At the r²SCAN+rVV10 level, VCo (space group Pm-3m) shows a formation enthalpy of -0.15 eV per atom.